## MnAuNi (#107)
PBEsol+DMFT results
remark: not the ground state
largest lasting moment of a d shell in the paramagnet: 3.729 μB
largest instantaneous moment of a d shell: 3.847 μB